First-principles data

r2SCAN+rVV10 run on Cu2UBa2As4 (#12) finished: field gradient Vzz (Ba) = -5.38 ×10²¹ V/m², field gradient's asymmetry (Ba) = 0.06, quadrupole coupling size (Ba) = 30.7 MHz, highest NQR line (Ba) = 15.4 MHz, field gradient Vzz (Cu) = -2.21 ×10²¹ V/m², field gradient's asymmetry (Cu) = 0.17
r2SCAN+rVV10 run on amorphous (In2O3)0.298(Ga2O3)0.229(ZnO)0.29(SnO2)0.183 (remark: a learned potential made the glass) finished: harmonic heat capacity (100 K) = 0.183 J/(g K), harmonic heat capacity (150 K) = 0.266 J/(g K), harmonic heat capacity (200 K) = 0.330 J/(g K), harmonic heat capacity (250 K) = 0.377 J/(g K), harmonic heat capacity (300 K) = 0.412 J/(g K), harmonic heat capacity (400 K) = 0.455 J/(g K)